DFT results

spinel Ni₂GeO₄
functional: AM05
largest spin moment on one atom: 1.538 μB
observed: ordered moment = 2.2 μB (cubic, for Ni, 4.2 K)

V₄W₅Mo₂ [C2/m, #12]
functional: r²SCAN
permittivity at 633 nm (ε1): -1.3
permittivity at 633 nm (ε2): 25

Ni₃Ir [Pm3̄m, #221]
functional: r²SCAN
nearest neighbours (Ni–Ir): 2.54 Å
nearest neighbours (Ni–Ni): 2.54 Å

Cu₂CdGeSe₂S₂ [C2, #5], point defect V_Cu, in the growth that favours it most
functional: r2SCAN with HSE06 band edges
formation energy with Fermi level in mid gap: 0.33 eV

Hf₃Co₂Zn₃ [P6̄2m, #189]
functional: r²SCAN
absorption of a small sphere in water (400 to 700 nm): 15 μm²/μm³
absorption of a small sphere in water (700 to 1350 nm): 5.3 μm²/μm³

Hf₃NiCu₂Al₃ [P6̄2m, #189]
functional: r²SCAN
electrons per atom (filled shells, Al 3p): 2.6
band centre from the Fermi level (filled shells, Al 3p): -3.18 eV

PbAs₂O₆ [P6₃/mcm, #193]
functional: HSE06
calculated least direct gap: 4.29 eV
calculated band gap with spin-orbit coupling: 3.76 eV
calculated least direct gap with spin-orbit coupling: 4.09 eV

BaSe₂S [P4̄2₁m, #113]
functional: r2SCAN+rVV10
shear modulus: 22 GPa
Young's modulus: 54 GPa

FePd6Bi [P4/mmm]
functional: r²SCAN
bulk modulus: 160 GPa

CuV₄Te₈ [F4̄3m, #216]
functional: r2SCAN+rVV10
sizes of spin moments (with spin-orbit coupling, V): 1.77 μB
net spin moment (with spin-orbit coupling): 6.89 μB per formula unit

amorphous La2O3, interstitial Ti
functional: HSE06
remark: this method missed its lab check; a learned potential made the glass; only 2 of 5 sites gave a value
standard deviation over sites of the vertical level above valence band (charge +2 to +3): 0.25 eV

Ge₄As₂Te₇ [R3̄m, #166], (0001) face, Te-terminated, with As beneath, from the bulk band edges
functional: HSE06
surface ionization energy: 4.36 eV